Formula  Symmetry  Theory  Unit cell volume (14 atoms) [Å³]
Al3Au4  I4/mmm  DFT (PBEsol)  227.3